| Compound | Symmetry | Theory | Result |
|---|---|---|---|
| Cs₇Cr₂F₁₁ (cesium chromium fluoride) | I4/mmm, #139 | r2SCAN+U | cell volume V (40 atoms) 882.8 Å³; volume per atom 22.07 Å³ |
| zinc-blende BP | F-43m | SCAN0 | conventional cell volume 91.48 Å³; number of atoms in the cell 8; volume per atom 11.43 Å³ |
| TiNiAl₄ intermetallic | P2/c, #13 | r2SCAN meta-GGA | volume of the conventional unit cell 174.1 Å³; number of atoms in the cell 12 |
| CaY₂Au₂AgIn₃ | Ima2, #46 | PET-MAD-S 1.6 (machine-learned potential) | cell volume 832.2 Å³; number of atoms in the cell 36; volume per atom 23.12 Å³ |
| CoPdTiO₆ (cobalt palladium titanium oxide) | P2/c, #13 | r2SCAN+U | unit-cell volume 185.4 Å³; number of formula units Z 2; volume per atom 10.30 Å³ |
| Ge3Sn | P-6m2 | PET-OMat-S (machine-learned potential) | unit cell volume 216.3 Å³; number of atoms in the cell 8 |
| Hf₄ON | P2₁/c, #14 | r2SCAN meta-GGA | unit cell volume 183.2 Å³; number of atoms in the cell 12; volume per atom 15.27 Å³ |
| FeCo₆Pt intermetallic | P4/mmm, #123 | EAM (force field) | unit-cell volume (Z = 1) 92.01 Å³ |
| Ir₂In₅ intermetallic | C2/c, #15 | r2SCAN meta-GGA | unit cell volume (Z = 4) 578.5 Å³; volume per atom 20.66 Å³ |
| Sr₈Ir₄CoPd₃ intermetallic | R3m, #160 | DFT (PBEsol) | conventional cell volume (hexagonal axes) 1519 Å³; number of formula units Z 3 |
| potassium cesium antimonide (CsK₂Sb) | Fm3̄m, #225 | PET-OMAD-S (machine-learned potential) | conventional cell volume 621.7 Å³; number of atoms in the cell 16 |
| AlIn₂GaTe₄ (aluminum indium gallium telluride) | I222, #23 | PET-OMAD-S (machine-learned potential) | unit-cell volume (16 atoms) 452.1 Å³ |
| BaBe2O3 | P63/mmc | r2SCAN+rVV10 | volume of the conventional unit cell 157.3 Å³; number of formula units Z 2 |
| Ga₂PSb | I4̄2d, #122 | PET-OMat-S (machine-learned potential) | conventional cell volume 399.7 Å³; number of formula units Z 4 |
| quadruple perovskite EuCu₃Fe₄O₁₂ | - | r2SCAN+U | unit cell volume (Z = 2) 403.6 Å³ |
| elpasolite cesium silver bismuth chloride | - | DFT-LDA | cell volume 1149 Å³; number of formula units Z 4; volume per atom 28.72 Å³ |
| ScAl₂₀N₁₉ (scandium aluminum nitride) | P3m1, #156 | r2SCAN meta-GGA | cell volume V (40 atoms) 438.8 Å³ |
| U₂O₂Se | P3̄m1, #164 | r2SCAN meta-GGA | volume of the conventional unit cell 94.20 Å³; number of atoms in the cell 5 |
| Na₂Ti₂As₂O | I4/mmm, #139 | r2SCAN meta-GGA | unit cell volume (14 atoms) 250.6 Å³ |
| Hf₃B₃C | Cmcm, #63 | r2SCAN meta-GGA | unit-cell volume 323.7 Å³; number of formula units Z 4 |
| BaOsB (barium osmium boride) | Pmmn, #59 | vdW-DF3-opt2 | cell volume 153.6 Å³; number of atoms in the cell 6 |
| CsClF₂ | R3̄m, #166 | r2SCAN meta-GGA | unit cell volume (hexagonal axes) 354.9 Å³; number of atoms in the cell 12; volume per atom 29.58 Å³ |
| anatase titania | I4₁/amd, #141 | Buckingham (force field) | cell volume (12 atoms) 136.0 Å³ |
| La₂PdAg₂Bi₄ intermetallic | P4/mmm, #123 | r2SCAN+rVV10 | unit cell volume (9 atoms) 245.8 Å³; volume per atom 27.31 Å³ |